r2SCAN+DMFT at 600 K with no U on the anions gives Ti6O2N in P-31m, trigonal a weight of the conductivity under 0.5 eV by DMFT, as a share of the bands' of 93 %, a daylight transmittance of a metal's 10 nm film by DMFT of 23 %, a solar absorptance of a flat surface by DMFT of 46 %, an absorption coefficient at 5000 nm by DMFT of 25.4 per μm, a reflectance at 5000 nm by DMFT of 85 % and a paramagnet's gap in DMFT's optics of 0.0 eV.
r2SCAN+DMFT at 600 K with no U on the anions gives Ti4GeN3 in P63/mmc a weight of the conductivity under 0.5 eV by DMFT, as a share of the bands' of 96 %, a daylight transmittance of a metal's 10 nm film by DMFT of 31 %, a solar absorptance of a flat surface by DMFT of 34.8 %, an absorption coefficient at 5000 nm by DMFT of 39.8 per μm, a reflectance at 5000 nm by DMFT of 92 % and a paramagnet's gap in DMFT's optics of 0.0 eV.